First-principles data

| compound | symmetry | system | expt. | theory | computed band gap Eg [eV] |
|---|---|---|---|---|---|
| CaCd2ZnSe4 | R3m, no. 160 | - | - | evGW0@PBEsol | 1.77 |
| Ca3Ce2HfP6 | C2/m, no. 12 | - | - | r2SCAN meta-GGA | 0.65 |
| TiSiC2 | P-4m2 | -1% uniaxial strain along [110] | - | HSE06 hybrid DFT | 1.62 |
| Zr6PtPd | Pm-3, no. 200 | - | - | HSE12s | 0.00 |
| Na10CaSn12 | I-43m | - | - | r2SCAN meta-GGA | 0.95 |
| CsAg3Cl6 | P1, no. 1 | - | - | HSE06 hybrid DFT | 0.11 |
| Mg4NiO5 | C2/m, no. 12 | - | - | HSE06 hybrid DFT | 5.26 |
| Mg2SnS4 | Cmc21 | - | Mg2SnS4 (orthorhombic, Pnma): band gap 2.05 eV (approximate) | HSE06 hybrid DFT | 1.58 |